We ran r2SCAN on YNiCu (Pmma) (remark: −2.32 eV on another face) and found that its DFT-r2SCAN CO adsorption energy is -1.86 eV.